With r2SCAN, we obtain for ThPt [Cmcm, No. 63] an elastic stiffness constant C11 of 179 GPa, an elastic stiffness constant C12 of 92.9 GPa, an elastic stiffness constant C13 of 125 GPa, an elastic stiffness constant C22 of 165 GPa, an elastic stiffness constant C23 of 108 GPa and an elastic stiffness constant C33 of 181 GPa. With r²SCAN+rVV10, we obtain for SrAgScTe3 [Cmcm] an elastic stiffness constant C44 of 6.9 GPa, an elastic stiffness constant C55 of 23.9 GPa and an elastic stiffness constant C66 of 32.7 GPa.